Computed values

We ran N12 on a (001) slab of SnLa2SrO6 [P21/c, No. 14] (12.0 Å film) (remark: doubtful: it includes the strain energy of another functional's geometry) and found that its E_surf is 0.78 J m-2. When SrCoO3 [C2221] is calculated with DFT-HSE06, the maximum absolute site-projected moment within Co spheres is 0.97 μB. As measured, SrCoO3 (cubic perovskite, Pm-3m) has an ordered moment of 2.1 μB (polycrystal, for Co, electrochemical synthesis). When VMnNi4 [C2/m] is calculated with DFT-r2SCAN, the magnetization is 0.44 T and the spin polarization P at the Fermi energy is -13 %. We ran r2SCAN+rVV10 on amorphous 74.2SiO2-12.4Al2O3-13.5CaO (mol%) (remark: a learned potential made the glass; the cells have voids) and found that its mass density (ρ) is 2.46 g/cm³. We ran DFT-r2SCAN on a (001) slab of Cu2SeS [I-42d, No. 122] and found that its workfunction is 5.79 eV. We ran DFT-PBEsol on RbKI2O6 [Pm, No. 6] and found that its V/N is 17.5 Å^3/atom. We ran r2SCAN and PBEsol+U on Ir2SrO6 [P-31m, No. 162] and found that its position of the strongest infrared absorption band is 576 cm^-1, its integrated molar absorption coefficient of the strongest IR band is 2383 km/mol, its total intensity of the IR-active modes is 5007 km/mol and its maximum polar LO phonon wavenumber is 601 cm^-1. When C3H12Ga2N2Se7 [P21, No. 4] is calculated with r2SCAN+rVV10, the Pugh ratio (K/G) is 2.24, the longitudinal sound velocity vL is 2.89 km/s, the sound velocity vT (shear mode) is 1.53 km/s, the average elastic wave velocity vm is 1.71 km/s, the Debye temperature θD is 209 K and the κL,min is 0.56 W/(m·K). We ran DFT-r2SCAN on AlGaCu2O4 [P-3m1, No. 164] (at 600 K) and found that its phonon thermal conductivity is 16 W/(m·K), its monoisotopic lattice thermal conductivity is 16 W/(m·K), its phonon thermal conductivity κph in grains of size 100 nm is 9.9 W/(m·K), its lattice thermal diffusivity αL is 4.4 mm²/s, its heat capacity at constant volume (Cv) is 3.66 MJ/(m³ K) and its heat-capacity-weighted anharmonic phonon linewidth as a percentage of frequency is 4.5. When Mg2ZnSeS2 [Cmc21] is calculated with DFT-r2SCAN, the √⟨u_a²⟩ of Mg at 298 K is 0.112 angstrom, the square root of the b-axis mean-square displacement of Mg at 298 K is 0.110 angstrom, the √⟨u_c²⟩ of Mg at 298 K is 0.116 angstrom, the √⟨u_a²⟩ of Zn at 298 K is 0.110 angstrom, the square root of the b-axis mean-square displacement of Zn at 298 K is 0.113 angstrom and the √⟨u_c²⟩ of Zn at 298 K is 0.116 angstrom. We ran r2SCAN+rVV10 on C11H9BrN2O2 [P-1] and found that its N 2p PDOS per atom integrated over occupied states is 3.6, its occupied N 2p band center relative to the valence band maximum is -4.60 eV, its Br 4p PDOS per atom integrated over occupied states is 5.0 and its occupied Br 4p band center relative to the valence band maximum is -2.48 eV. When V_Ni[0] in Al8Pd5Ni2 [R-3m, No. 166] is calculated with DFT-r2SCAN, the total magnetic moment change ΔM upon vacancy formation is 0.00 μB. When CuGeAsS [Cc, No. 9] is calculated with DFT-HSE06, the V/N is 20.3 Å^3/atom. We ran DFT-r2SCAN on Ga2AgY5 [I4/mcm, No. 140] and found that its volume-normalised absorption cross-section of a small spherical particle in water over 400–700 nm is 31 μm²/μm³ and its volume-normalised absorption cross-section of a small spherical particle in water over 700–1350 nm is 5.1 μm²/μm³. When Au(001) in contact with Al2O3(0001) (corundum structure) is calculated with r2SCAN+rVV10 (remark: this method failed a lab check: a work of adhesion's change between two substrates), the separation work is 0.98 J m-2, the adhesion work (no more than twice the surface energy of the metal) is 0.98 J m-2 and the contact angle is 107 °. Experiment gives Au on Al2O3 a work of adhesion of 0.265 J/m² (liquid metal, at metal's melting point). We ran DFT-r2SCAN on PdRhNb2 [P4/mmm, No. 123] and found that its electronic density of states at the Fermi level N(EF) is 0.83 per eV per atom. When a (100) slab of monoclinic CuF2 (outermost layer F, subsurface Cu) is calculated with DFT-r2SCAN, the m_loc of the uppermost Cu sites is 0.73 μB. We ran DFT-r2SCAN on SnNiMg14 [Amm2, No. 38] and found that its density of states at the Fermi level with spin-orbit coupling is 0.35 per eV per atom. When HfYLa2P4 [P2/m, No. 10] is calculated with DFT-r2SCAN, the ρλ product along the least favorable axis is 27.0 ×10⁻¹⁶ Ω m². We ran DFT-r2SCAN on Ag25Ge2 [Immm, No. 71] (close pair) and found that its d_min(Ge–Ge) is 2.988 angstrom. When NiMgYbH4 [P213, No. 198] is calculated with DFT-r2SCAN, the C11 is 90.3 GPa, the C12 is 36.1 GPa and the C44 is 39.8 GPa. When a (100) slab of ScYMg [P4/nmm, No. 129] (6.7 Å film) is calculated with DFT-r2SCAN, the mean nearest-neighbor separation is 3.141 angstrom, the film thickness t from the outermost nuclear positions is 5.043 angstrom and the separation of the closest pair of atoms is 3.046 angstrom. We ran DFT-r2SCAN on Sn2Pb3HgTe6 [C2/m, No. 12] and found that its ΔEf is -0.33 eV/atom. We ran r2SCAN+U on MnZnF5 [P21/c, No. 14] and found that its average atomic basin volume of zinc from Bader analysis is 8.9 Å^3, its average atomic basin volume of manganese from Bader analysis is 7.8 Å^3 and its average atomic basin volume of fluorine from Bader analysis is 13.9 Å^3.